## VCaRbS4 (P21/m)
r²SCAN results
electronic band gap at the r2SCAN level without SOC: 1.61 eV

## ZrTe5 (Cm)
HSE06 + spin-orbit coupling results
intrinsic thermopower along the third most conductive direction at 300 K: -200 μV K⁻¹
intrinsic thermopower along the third most conductive direction at 600 K: -79 μV K⁻¹
intrinsic thermopower along the third most conductive direction at 900 K: -38 μV K⁻¹

## CuZn2GaTe4 (I-42m), holes
HSE06 + spin-orbit coupling results
S (900 K, doping 1e+18 cm⁻³): 599 μV K⁻¹
S (900 K, doping 1e+19 cm⁻³): 402 μV K⁻¹
S (900 K, doping 1e+20 cm⁻³): 215 μV K⁻¹
S (900 K, doping 1e+21 cm⁻³): 83 μV K⁻¹

## Fe2GdGeP (I4mm)
r²SCAN results
electron occupation of the 4s subshell per germanium atom: 1.4
germanium 4s band centre (filled states only, Fermi level at zero): -9.43 eV
electron occupation of the 4p subshell per germanium atom: 3.1
germanium 4p band centre (filled states only, Fermi level at zero): -3.60 eV
electron occupation of the 3p subshell per phosphorus atom: 3.7
phosphorus 3p band centre (filled states only, Fermi level at zero): -4.82 eV